## Ba-Ir-Pt-Zn compound Ba$_{2}$IrPtZn$_{6}$ in Fm-3m, (100) facet, terminated by a half-occupied layer of Ba$_{2}$Zn$_{2}$ over IrPtZn$_{4}$
DFT-r2SCAN results
surface energy: 1.0 J/m2

## SrS$_{2}$(100) (I4/mcm)/TaON(111) (P2$_{1}$/c) interface
r2SCAN+rVV10 results
work of separation: 0.944 J/m²
shortest distance across: 2.36 Å
interface dipole: -0.545 eV

## Cl5 I3 Pu3 in Amm2
DFT-HSE06 results
computed band gap: 0.0 eV

## Cl2 Hg2 O2 Sr1 in P2$_{1}$/c, substitutional N impurity at the O site (N$_{O}$), site 4e at 0.33 0.08 1.0
DFT-HSE06 results
transition level above valence band (+3/+2): 0.45 eV
transition level below conduction band (+3/+2): 2.63 eV
transition level above valence band (0/-1): 1.78 eV
transition level below conduction band (0/-1): 1.30 eV

## TiSnS4 in Imma
DFT-r2SCAN results
mean electron mass: 0.24 m_e

## zirconium nickel phosphide Zr$_{3}$NiP$_{2}$ in Pnma
DFT-r2SCAN results
mean interband ε2 from 800 to 2500 nm: 30

## Mg-Ag-Al compound Mg$_{3}$Ag$_{2}$Al in P4/mmm
DFT-r2SCAN results
shear modulus: 23.5 GPa
Young's modulus: 63.0 GPa
Poisson ratio: 0.34
density: 4.76 g/cm³
hydrostatic bulk modulus: 64.7 GPa
universal anisotropy index: 10

## Mg4ZnS3Se2 in R3m, +0.5% biaxial strain in the (0001) plane
vdW-DF-cx results
energy relative to the unstrained cell: 0.381 meV/atom
mean in-plane stress, positive in tension: 0.515 GPa